Calculated properties

Zn₅PdTi₂ in I4/mmm was studied in DFT (r2SCAN), where its number of electrons in occupied 3d states per Ti atom equals 3.2, its DOS-weighted average of E − EF over occupied Ti 3d states equals -1.53 eV, its number of electrons in occupied 4d states per Pd atom equals 9.6, its DOS-weighted average of E − EF over occupied Pd 4d states equals -3.38 eV, its number of electrons in occupied 3d states per Zn atom equals 10 and its DOS-weighted average of E − EF over occupied Zn 3d states equals -7.49 eV.
Within DFT (r2SCAN), Ni₉TiSb₂ in P4/mmm is found to have a number of electrons in occupied 3d states per Ti atom of 2.9, a DOS-weighted average of E − EF over occupied Ti 3d states of -2.91 eV, a number of electrons in occupied 3d states per Ni atom of 8.9, a DOS-weighted average of E − EF over occupied Ni 3d states of -2.17 eV, a number of electrons in occupied 5s states per Sb atom of 1.6 and a DOS-weighted average of E − EF over occupied Sb 5s states of -11.16 eV.